Crystal  Symmetry  System  Method  Unpaired-spin count for q = +1  Unpaired-spin count for q = 0  Unpaired-spin count for q = -1
KY3F10  Fm-3m  interstitial F  r2SCAN with HSE06 band edges  2  1  0.00